Computed values

crystal	symmetry	method	remark	total spin moment [μB/formula unit]
BiPtO4	P-1	r2SCAN+rVV10	-	0.00
L12 TiCo3	Pm-3m	WC	-	1.04
Sc3Co2Si3	Cmcm	r²SCAN	the magnetic order is undecided	0.00
Be4BP	I41/amd	r²SCAN	-	0.00
CrCoPt2	P4/mmm	r2SCAN+SOC	doubtful: the cells may be in different spin or electronic states, so their differences needn't come from the stated change	4.71
Th4Pa3Ru3	Cmcm	r²SCAN	the magnetic order is undecided	1.06
Cr2MnB2	P4/mbm	PBEsol	not the ground state	0.89
MoFe2Al	Fm-3m	r2SCAN+rVV10	other calculations of this phase find no net moment	0.91
KNa3O2	C2/m	r²SCAN	-	0.00
kesterite Cu2MgSnS4	-	r2SCAN+rVV10	-	0.00
Hf2VS4Se2	Cm	vdW-DF-C09	another spin order may be lower	1.09
WNi4	C2/m	PBEsol	another spin order may be lower	1.59
Ca2PdPt	Fm-3m	PBE	-	0.00
FePd2Zn	P4/mmm	HSE06	-	3.61
Mn5Fe	Cmmm	HSE12s	other calculations of this phase find no net moment	25.55
Nd2Pd3Sb4	P4/nmm	r2SCAN+rVV10	4f moments left out	0.00